Simulation summary

glassy InSbSeS (atomic ratio In:Sb:Se:S = 9:27:54:10) by r2SCAN+rVV10 (remark: a learned potential made the glass; its conductivities tend to be high) → amorphous limit of thermal conductivity (Cahill–Pohl) at room temperature 0.29 W/mK, Cahill-Pohl minimum thermal conductivity at high temperature 0.29 W/mK, longitudinal sound velocity vl 2.38 km/s, transverse speed of sound 1.32 km/s
amorphous Sb27As17Si12Se44 by r2SCAN+rVV10 (remark: a learned potential made the glass; its conductivities tend to be high) → amorphous limit of thermal conductivity (Cahill–Pohl) at room temperature 0.27 W/mK, Cahill-Pohl minimum thermal conductivity at high temperature 0.28 W/mK, longitudinal sound velocity vl 2.32 km/s, transverse speed of sound 1.24 km/s
glassy SnGeTeSe (atomic ratio Sn:Ge:Te:Se = 13:48:23:16) by r2SCAN+rVV10 (remark: a learned potential made the glass; its conductivities tend to be high) → amorphous limit of thermal conductivity (Cahill–Pohl) at room temperature 0.38 W/mK, Cahill-Pohl minimum thermal conductivity at high temperature 0.39 W/mK, longitudinal sound velocity vl 3.03 km/s, transverse speed of sound 1.71 km/s
glassy AsSbSeS (atomic ratio As:Sb:Se:S = 13:20:56:11) by r2SCAN+rVV10 (remark: a learned potential made the glass; its conductivities tend to be high) → amorphous limit of thermal conductivity (Cahill–Pohl) at room temperature 0.27 W/mK, Cahill-Pohl minimum thermal conductivity at high temperature 0.28 W/mK, longitudinal sound velocity vl 2.28 km/s, transverse speed of sound 1.21 km/s
amorphous In45Zn32Ge23 oxide by r2SCAN+rVV10 (remark: a learned potential made the glass) → amorphous limit of thermal conductivity (Cahill–Pohl) at room temperature 0.88 W/mK, Cahill-Pohl minimum thermal conductivity at high temperature 0.98 W/mK, longitudinal sound velocity vl 4.81 km/s, transverse speed of sound 2.43 km/s
amorphous Ge50Ta50 oxide by r2SCAN+rVV10 (remark: a learned potential made the glass) → amorphous limit of thermal conductivity (Cahill–Pohl) at room temperature 0.75 W/mK, Cahill-Pohl minimum thermal conductivity at high temperature 0.80 W/mK, longitudinal sound velocity vl 3.93 km/s, transverse speed of sound 2.28 km/s
glassy Ta17.3Y9.3Zr5.4O68 by r2SCAN+rVV10 (remark: a learned potential made the glass) → amorphous limit of thermal conductivity (Cahill–Pohl) at room temperature 0.86 W/mK, Cahill-Pohl minimum thermal conductivity at high temperature 0.94 W/mK, longitudinal sound velocity vl 4.53 km/s, transverse speed of sound 2.44 km/s
amorphous Si47Te53 by r2SCAN+rVV10 (remark: a learned potential made the glass; its conductivities tend to be high) → amorphous limit of thermal conductivity (Cahill–Pohl) at room temperature 0.33 W/mK, Cahill-Pohl minimum thermal conductivity at high temperature 0.34 W/mK, longitudinal sound velocity vl 2.87 km/s, transverse speed of sound 1.62 km/s
amorphous W40Pb22Te38 oxide by r2SCAN+rVV10 (remark: a learned potential made the glass) → amorphous limit of thermal conductivity (Cahill–Pohl) at room temperature 0.49 W/mK, Cahill-Pohl minimum thermal conductivity at high temperature 0.51 W/mK, longitudinal sound velocity vl 2.76 km/s, transverse speed of sound 1.54 km/s
glassy Ga24.5In6Zn5.2Si4.4O59.8 by r2SCAN+rVV10 (remark: a learned potential made the glass) → amorphous limit of thermal conductivity (Cahill–Pohl) at room temperature 0.98 W/mK, Cahill-Pohl minimum thermal conductivity at high temperature 1.1 W/mK, longitudinal sound velocity vl 5.18 km/s, transverse speed of sound 2.71 km/s
glassy Ti14.3Nb12.7Sc3.2Zr1.6O68.3 by r2SCAN+rVV10 (remark: a learned potential made the glass) → amorphous limit of thermal conductivity (Cahill–Pohl) at room temperature 1.0 W/mK, Cahill-Pohl minimum thermal conductivity at high temperature 1.2 W/mK, longitudinal sound velocity vl 5.61 km/s, transverse speed of sound 2.99 km/s
amorphous Ge7Se55Te38 by r2SCAN+rVV10 (remark: a learned potential made the glass; its conductivities tend to be high) → amorphous limit of thermal conductivity (Cahill–Pohl) at room temperature 0.23 W/mK, Cahill-Pohl minimum thermal conductivity at high temperature 0.23 W/mK, longitudinal sound velocity vl 2.07 km/s, transverse speed of sound 1.12 km/s